Simulation summary

Compound	Symmetry	Theory	Remark	Result
monoclinic Na$_{2}$CrMoS$_{4}$ (sodium chromium molybdenum sulfide)	P2/c, monoclinic	r2SCAN meta-GGA	-	cell volume (Z = 2) 290.7 Å³
Tl2WBr6	Fm-3m	HSE06 hybrid DFT	-	cell volume 1138 Å³; number of formula units Z 4; volume per atom 31.60 Å³
tetragonal Zr-Cu-Al compound Zr$_{5}$Cu$_{2}$Al	I4/mmm, tetragonal	PET-OMat-S (machine-learned potential)	-	cell volume (Z = 2) 306.0 Å³; volume per atom 19.12 Å³
orthorhombic Ba$_{4}$Pt$_{2}$ZnCuSb$_{4}$	Imm2, orthorhombic	PET-OMat-S (machine-learned potential)	-	cell volume (24 atoms) 737.2 Å³
trigonal RbNaZn$_{2}$As$_{2}$ (rubidium sodium zinc arsenide)	P$\bar{3}$m1, trigonal	GGA-PBEsol	-	cell volume 146.6 Å³; number of formula units Z 1
tetragonal Fe	I4/mmm, tetragonal	r2SCAN+rVV10	-	cell volume 22.56 Å³; number of atoms in the cell 2
orthorhombic Pd-Pt-Al compound Pd$_{2}$Pt$_{8}$Al	Immm, orthorhombic	r2SCAN meta-GGA	-	cell volume (22 atoms) 346.9 Å³; volume per atom 15.77 Å³
monoclinic ordered LiSn$_{0.5}$Ge$_{0.5}$S$_{2}$	Cm, monoclinic	r2SCAN meta-GGA	-	cell volume 346.9 Å³; number of atoms in the cell 16
monoclinic Tl$_{2}$PuO$_{2}$F$_{4}$	C2/m, monoclinic	r2SCAN meta-GGA	-	cell volume (Z = 2) 317.9 Å³; volume per atom 17.66 Å³
orthorhombic ordered Ga$_{0.5}$Al$_{0.5}$P	Pmc2$_{1}$, orthorhombic	MACE-MPA-0 (machine-learned potential)	-	cell volume 167.4 Å³; number of atoms in the cell 8; volume per atom 20.93 Å³
rhombohedral Sr$_{2}$In$_{3}$GaO$_{8}$ (strontium indium gallium oxide)	R$\bar{3}$m, rhombohedral	r2SCAN meta-GGA	-	cell volume (hexagonal axes) 606.7 Å³; number of formula units Z 3
Y2SiGeO7	P21/m	GGA-PBEsol	-	cell volume 288.4 Å³; number of formula units Z 2
tetragonal CaAl$_{2}$Si$_{2}$ (calcium aluminum silicide)	I4/mmm, tetragonal	r2SCAN meta-GGA	-	cell volume 189.3 Å³; number of formula units Z 2; volume per atom 18.93 Å³
YMg14Cu	P-6m2	r2SCAN meta-GGA	-	cell volume (Z = 1) 359.7 Å³
hexagonal Hf-Sc-Zn compound HfScZn$_{4}$	P6$_{3}$mc, hexagonal	r2SCAN meta-GGA	-	cell volume 195.1 Å³; number of formula units Z 2; volume per atom 16.26 Å³
monoclinic K$_{2}$Dy$_{2}$NpSe$_{6}$ (potassium dysprosium neptunium selenide)	C2/m, monoclinic	r2SCAN+rVV10	-	cell volume 679.6 Å³; number of atoms in the cell 22; volume per atom 30.89 Å³
hexagonal RbNiBr$_{3}$ (rubidium nickel bromide)	P6$_{3}$/mmc, hexagonal	HSE06 hybrid DFT	not the ground state	cell volume (10 atoms) 304.0 Å³
cubic Cd$_{4}$Se$_{3}$S	P$\bar{4}$3m, cubic	GGA-PBEsol	-	cell volume 218.7 Å³; number of formula units Z 1
CsAgBr2I	I4/mmm	PET-OMAD-S (machine-learned potential)	-	cell volume 659.5 Å³; number of atoms in the cell 20
Co2Ni8Pd	C2/m	r2SCAN meta-GGA	-	cell volume (Z = 2) 241.6 Å³; volume per atom 10.98 Å³
monoclinic Ag$_{2}$CdGeS$_{3}$Te	Cm, monoclinic	GGA-PBEsol	-	cell volume (Z = 2) 385.6 Å³
RuSi2O6	C2	r2SCAN meta-GGA	-	cell volume (Z = 2) 255.2 Å³
tetragonal Mg$_{2}$SiGeSb$_{4}$	I$\bar{4}$, tetragonal	r2SCAN+rVV10	-	cell volume 487.4 Å³; number of formula units Z 2; volume per atom 30.46 Å³
trigonal PbSiC$_{2}$	P3m1, trigonal	GGA-PBE	-	cell volume 115.3 Å³; number of atoms in the cell 8; volume per atom 14.41 Å³